Within SevenNet-0 (machine-learned potential), Ti2NbVO8 (Pmmm) is found to have a volume of the unit cell of 133.7 Å³, a number of atoms in the cell of 12 and a volume per atom of 11.14 Å³. Within rigid-ion Morse (force field), Al2ZrO5 (Cmcm) is found to have a volume of the unit cell of 358.9 Å³ and a number of formula units Z of 4.